DFT results

Q: What does r²SCAN give for cubic Al6Cd4O12S in I-43m (remark: signs depend on the cell's orientation)?
A: The ionic contribution to the electro-optic coefficient r41 is 1.52 pm/V.

Task: estimate the r²SCAN result for tetragonal In2AuAgPd2Zr2 in P-4m2.
Answer: dip position in the reflection spectrum 470 nm and reflectivity at the dip 39 %

Task: estimate the r²SCAN result for orthorhombic SnGa in Cmcm.
Answer: n(Ga 4s) per atom summed over filled states 1.2, EF-referenced center of mass of the occupied Ga 4s partial DOS -5.61 eV, n(Ga 4p) per atom summed over filled states 1.8, EF-referenced center of mass of the occupied Ga 4p partial DOS -4.20 eV, n(Sn 5s) per atom summed over filled states 1.5 and EF-referenced center of mass of the occupied Sn 5s partial DOS -6.90 eV

Q: What does r²SCAN give for monoclinic Al4Li9 in C2/m?
A: The modulus of rigidity (G) is 28.0 GPa, the modulus of elasticity in tension is 64.6 GPa, the Poisson's ratio is 0.15, the crystallographic density Dx is 1.30 g cm⁻³, the B is 30.5 GPa and the A^U is 2.4.

Q: What does r²SCAN give for a-Fe68B12Nb12Co8 (remark: a learned potential made the glass)?
A: The dens. is 7.757 g cm⁻³, the mean number of nearest neighbours is 12.365, the mean bond distance is 2.567 angstrom and the ΔEf is 0.066 eV per atom.

Q: What does HSE06+D3(BJ) give for TiPtS2Se2 in P-3m1 (at 3 GPa)?
A: The mean atomic volume is 17.9 Å³ per atom.

Task: estimate the r²SCAN result for Li2PbCd13Se16 in I-42m.
Answer: modulus of rigidity (G) 14 GPa and modulus of elasticity in tension 38 GPa

Q: What does r²SCAN give for monoclinic Ga2Ir2Ba2B in C2/m?
A: The g(EF) is 0.53 per eV per atom.